Simulation summary

1. PdCo₂FeN (P4/mmm, #123): r2SCAN cell volume V (5 atoms) 55.17 Å³
2. Sr4Mn4SnGe3 (I4mm): r2SCAN (remark: not the ground state; doubtful) cell volume V 616.8 Å³, number of formula units Z 2, volume per atom 25.70 Å³
3. K2MgTe2 (Ibam): r2SCAN+rVV10 cell volume V 738.6 Å³, number of atoms in the cell 20, volume per atom 36.93 Å³
4. GeSi₂C₃ (P6₃mc, #186): PBE cell volume V 132.6 Å³, number of formula units Z 2
5. yellow-phase caesium lead iodide: r2SCAN0 cell volume V (Z = 4) 923.2 Å³
6. InZnBa (Pnma, #62): r2SCAN+rVV10 cell volume V (Z = 4) 337.8 Å³
7. AlGa₂N₃ (P3m1, #156): PET-MAD-S 1.6 (machine-learned potential) cell volume V 66.38 Å³, number of atoms in the cell 6
8. PtCo₃Fe₄ (Cmmm, #65): PBEsol cell volume V 186.6 Å³, number of atoms in the cell 16, volume per atom 11.66 Å³